Computed values

PBEsol predicts that tetragonal Rb₄OBr₂ [I4/mmm] has a volume of the unit cell (Z = 2) of 498.3 Å³.
PBE gives Ba2SrTi3O9 [Pmm2] a volume of the unit cell (15 atoms) of 195.9 Å³.
TPSS predicts that rhombohedral B₂NSb [R3m] has a volume of the unit cell (hexagonal axes, 12 atoms) of 145.9 Å³ and a volume per atom of 12.16 Å³.
PBE predicts that orthorhombic ScNiSn [Pnma] has a volume of the unit cell (12 atoms) of 218.9 Å³.
r²SCAN predicts that FeCo2Be [P4/mmm] has a volume of the unit cell of 40.68 Å³ and a number of atoms in the cell of 4.
PBE gives trigonal LaAl₂Ge₂ [P-3m1] a volume of the unit cell (Z = 1) of 115.1 Å³.
r²SCAN predicts that tetragonal YAu₂Si₂ [I4/mmm] has a volume of the unit cell of 183.6 Å³ and a number of atoms in the cell of 10.
r²SCAN gives hexagonal Y₂ZrBeB₅ [P-6m2] a volume of the unit cell of 108.3 Å³ and a number of atoms in the cell of 9.
r²SCAN predicts that cubic Co₃Ge [Pm-3m] has a volume of the unit cell of 46.33 Å³ and a number of atoms in the cell of 4.
r²SCAN gives trigonal NiCu₃Ga₂ [P-3m1] a volume of the unit cell of 75.38 Å³ and a number of formula units Z of 1.
BEEF-vdW predicts that tetragonal Yb₂ZrS₄ [I4/mmm] has a volume of the unit cell (14 atoms) of 325.1 Å³.
r²SCAN gives rhombohedral LuScZrWRu₄ [R3m] a volume of the unit cell (hexagonal axes) of 395.5 Å³ and a number of atoms in the cell of 24.
BEEF-vdW predicts that Sc2AlIn [Fm-3m] has a volume of the unit cell of 337.0 Å³ and a number of formula units Z of 4.
PBEsol predicts that hexagonal ScGaO₃ [P6₃/mmc] has a volume of the unit cell of 109.9 Å³, a number of atoms in the cell of 10 and a volume per atom of 10.99 Å³.
r²SCAN predicts that monoclinic Ba₄TeI₄ [C2/m] has a volume of the unit cell of 843.0 Å³ and a number of atoms in the cell of 18.
PBEsol predicts that cubic CsTlCl₃ (cesium thallium trichloride) [Fm-3m] has a volume of the unit cell (Z = 8) of 1343 Å³.
r²SCAN predicts that orthorhombic FeCo₃Ge [Cmcm] has a volume of the unit cell (20 atoms) of 229.0 Å³.
HSE06 predicts that orthorhombic CuAuS [Cmcm] has a volume of the unit cell (12 atoms) of 231.1 Å³.
r²SCAN predicts that ZrPtGa [P-62m] has a volume of the unit cell of 158.3 Å³ and a number of formula units Z of 3.
SCAN gives tetragonal AgNiP [P4/nmm] a volume of the unit cell (6 atoms) of 84.52 Å³.
r2SCAN+rVV10 gives vacancy-ordered double perovskite rubidium hexaiodoplatinate(IV) a volume of the unit cell (36 atoms) of 1397 Å³.
HSE06 predicts that rhombohedral Ni₂Ag₃ [R-3m] (remark: doubtful) has a volume of the unit cell (hexagonal axes, 15 atoms) of 231.6 Å³.
PBEsol predicts that Cd4Se3Te [P3m1] has a volume of the unit cell of 237.5 Å³ and a number of atoms in the cell of 8.
r²SCAN predicts that Ca2Ir2Si [C2/c] has a volume of the unit cell (20 atoms) of 403.8 Å³ and a volume per atom of 20.19 Å³.
r²SCAN predicts that orthorhombic MnMo₂Al₃ [Cmmm] (remark: not the ground state) has a volume of the unit cell (Z = 2) of 176.3 Å³.
r²SCAN predicts that tetragonal PrPaB₄C₄ [P4/m] has a volume of the unit cell (10 atoms) of 107.9 Å³.
BLYP predicts that triclinic KSbSe₂ [P-1] has a volume of the unit cell (Z = 4) of 601.6 Å³.
PBE predicts that hexagonal BaSn₅ [P6/mmm] has a volume of the unit cell of 200.4 Å³ and a number of atoms in the cell of 6.
HSE06 gives monoclinic AgAuO₂ [P2₁/c] a volume of the unit cell of 118.2 Å³ and a number of atoms in the cell of 8.
HSE06 gives orthorhombic Pb₂HfOS₃ [Immm] a volume of the unit cell of 310.9 Å³ and a number of atoms in the cell of 14.
LDA gives SrLa2 [I4/mmm] a volume of the unit cell of 219.9 Å³ and a number of atoms in the cell of 6.
GFN1-xTB (tight binding) predicts that trigonal W₂Mo₂S₃Se₅ [P3m1] has a volume of the unit cell of 221.3 Å³ and a number of formula units Z of 1.